DFT results

RPA+ on HSE06's orbitals gives Zr-vacancy-assisted migration of Zr-site La in monoclinic zirconium oxide (net charge -5) (remark: this method missed its lab check) a migration barrier (along [0 0 1]) of 2.87 eV. r²SCAN predicts that the (001) surface of orthorhombic VFeAs2 (Pbcn, no. 60) (slab: large) has an adsorption energy of F by r2SCAN of -0.651 eV. r²SCAN predicts that tetragonal V3P2 (P4/m, no. 83) has a shear modulus of 115 GPa, a Young's modulus of 279 GPa, a Poisson ratio of 0.21, a density of 5.43 g/cm³, a hydrostatic bulk modulus of 158 GPa and a universal anisotropy index of 0.08. PBEsol on HSE06 bands + spin-orbit coupling predicts that rhombohedral GeC (germanium carbide) (R-3m, no. 166) (under biaxial strain of +1.5% in the (10-10) plane) (remark: doubtful) has an electron mobility at 300 K (mean over directions) of 463.6 cm²/(V s), an electron mobility at 300 K (in the strained plane, on average) of 510.0 cm²/(V s), a hole mobility at 300 K (mean over directions) of 704.1 cm²/(V s), a hole mobility at 300 K (in the strained plane, on average) of 309.0 cm²/(V s) and a hole mobility at 300 K (normal to the strained plane) of 1494 cm²/(V s). r2SCAN + spin-orbit coupling predicts that p-type carriers in monoclinic Al2O3 (aluminium oxide) (C2/m, no. 12) has a Seebeck coefficient at 900 K (doping 1e+18 per cm³) of 792 μV/K, a Seebeck coefficient at 900 K (doping 1e+19 per cm³) of 593 μV/K, a Seebeck coefficient at 900 K (doping 1e+20 per cm³) of 394 μV/K and a Seebeck coefficient at 900 K (doping 1e+21 per cm³) of 190 μV/K. r²SCAN predicts that Cu2AuGeS4 (I-42m) has a shear modulus of 25.6 GPa, a Young's modulus of 69.6 GPa, a Poisson ratio of 0.36, a density of 5.69 g/cm³, a hydrostatic bulk modulus of 83.2 GPa and a universal anisotropy index of 1.2. r²SCAN predicts that monoclinic Ru5Ir (Cm, no. 8) has a volume of 13.6 Å³/atom. r2SCAN + spin-orbit coupling predicts that orthorhombic Rb5Nb2S4Br9 (Immm, no. 71) has a valence spin splitting of 0.00 meV, a valence spin splitting coefficient α of 0.00 eV Å, a conduction spin splitting of 0.00 meV and a conduction spin splitting coefficient α of 0.00 eV Å. r2SCAN + spin-orbit coupling predicts that tetragonal perovskite potassium manganese trifluoride (I4/mcm, no. 140) has a magnetic anisotropy energy of 0.0008 meV per magnetic atom. optB88-vdW predicts that tetragonal Cs2AuH5 (I4mm, no. 107) (under biaxial strain of -1% in the (001) plane) has a mean electron mass of 0.69 m_e. r²SCAN predicts that orthorhombic Sr2Pt2Au (Immm, no. 71) has a volume of 23.8 Å³/atom. HSE06 + spin-orbit coupling gives p-type carriers in hexagonal Ba3ScTe5 (P63/mcm, no. 193) a Seebeck coefficient at 900 K (doping 1e+18 per cm³) of 3 μV/K, a Seebeck coefficient at 900 K (doping 1e+19 per cm³) of 2 μV/K, a Seebeck coefficient at 900 K (doping 1e+20 per cm³) of 1 μV/K and a Seebeck coefficient at 900 K (doping 1e+21 per cm³) of -1 μV/K.